Crystal, Space group, Method, Remark, Result
BiCuNi2O6, Pnnm, "PET-OMat, harmonic, at constant volume, on a structure that the potential relaxed and DFT didn't", -, harmonic heat capacity at 298 K by a learned potential 198 J/(mol K)
CaB2GeO6, R-3, r2SCAN, -, lowest optical phonon at the zone centre (negative if imaginary) 189.7 cm⁻¹; mean linear thermal expansion coefficient at 300 K 5.499 10⁻⁶/K; mean Grüneisen parameter at 300 K 0.878; heat capacity at constant pressure at 300 K 153.1 J/(mol K); entropy at 298.15 K 130.8 J/(mol K)
Ag2HfGeO5, P21/c, "PET-MAD, harmonic, at constant volume, on a structure that the potential relaxed and DFT didn't", -, harmonic heat capacity at 298 K by a learned potential 181.8 J/(mol K)
KIn(CO3)2, R-3, r2SCAN, -, vibrational entropy (50 K) 17 J/(mol K); vibrational entropy (100 K) 57 J/(mol K); vibrational entropy (200 K) 132 J/(mol K); vibrational entropy (298 K) 190 J/(mol K); vibrational entropy (600 K) 318 J/(mol K); vibrational entropy (1000 K) 430 J/(mol K)
RhPSe, P2_13, r2SCAN, -, lowest optical phonon at the zone centre (negative if imaginary) 146.1 cm⁻¹; mean linear thermal expansion coefficient at 300 K 6.616 10⁻⁶/K; mean Grüneisen parameter at 300 K 1.437; heat capacity at constant pressure at 300 K 66.03 J/(mol K); entropy at 298.15 K 70.35 J/(mol K)
Co2AgSb4, R-3m, PBEsol+DMFT, -, electronic heat capacity coefficient γ 8.351 mJ/(mol K²)
Tm2Te5, Cmcm, r2SCAN+rVV10, 4f levels left out, energy above hull 28 meV/atom; states at Fermi level 0.16 per eV per atom; unenhanced Sommerfeld coefficient 2.59 mJ/(mol K²); density 8.06 g/cm³; formation energy with spin-orbit coupling -1.127 eV/atom
Mo2Pd3, I4/mmm, PBEsol+DMFT, -, electronic heat capacity coefficient γ 14.570 mJ/(mol K²)
Rh9Ir2Pd, P4/mmm, r2SCAN, -, energy above hull 26 meV/atom; cohesive energy 5.60 eV/atom; states at Fermi level 1.16 per eV per atom; unenhanced Sommerfeld coefficient 32.6 mJ/(mol K²); density 14.12 g/cm³; formation energy with spin-orbit coupling 0.005 eV/atom
TiPtZn2, P2_1/m, r2SCAN, -, energy above hull 22 meV/atom; cohesive energy 3.91 eV/atom; states at Fermi level 0.39 per eV per atom; unenhanced Sommerfeld coefficient 3.64 mJ/(mol K²); density 10.48 g/cm³; formation energy with spin-orbit coupling -0.581 eV/atom
LaV(PO4)2, C2, r2SCAN+U, -, vibrational entropy (50 K) 14 J/(mol K); vibrational entropy (100 K) 53 J/(mol K); vibrational entropy (200 K) 133 J/(mol K); vibrational entropy (298 K) 203 J/(mol K); vibrational entropy (600 K) 365 J/(mol K); vibrational entropy (1000 K) 504 J/(mol K)
Cu2Cr3TiS8, R-3m, r2SCAN, -, vibrational entropy (50 K) 22 J/(mol K); vibrational entropy (100 K) 92 J/(mol K); vibrational entropy (200 K) 245 J/(mol K); vibrational entropy (298 K) 361 J/(mol K); vibrational entropy (600 K) 591 J/(mol K); vibrational entropy (1000 K) 766 J/(mol K)
Y4RhTe2S, P2/m, r2SCAN+rVV10, -, energy above hull 54 meV/atom; cohesive energy 5.47 eV/atom; states at Fermi level 0.56 per eV per atom; unenhanced Sommerfeld coefficient 10.48 mJ/(mol K²); density 5.99 g/cm³; formation energy with spin-orbit coupling -1.550 eV/atom
SrFeAsO, Imm2, "PET-OMat, harmonic, on a structure that the potential relaxed and DFT didn't", -, ratio of the lowest phonon gap's upper edge to its lower (1 if there is no gap) by a learned potential 1.04; zero-point energy by a learned potential 39.2 meV per atom; vibrational entropy at 298 K by a learned potential 120.4 J/(mol K)
ZrGe, Fm-3m, r2SCAN, -, mean linear thermal expansion coefficient at 300 K 7.708 10⁻⁶/K; mean Grüneisen parameter at 300 K 1.409; heat capacity at constant pressure at 300 K 47.48 J/(mol K); entropy at 298.15 K 61.78 J/(mol K)
Y4BS3, Cmmm, "r2SCAN, harmonic", -, ratio of the lowest phonon gap's upper edge to its lower (1 if there is no gap) by r2SCAN 1.07; zero-point energy by r2SCAN 41.4 meV per atom; vibrational entropy at 298 K by r2SCAN 217.6 J/(mol K)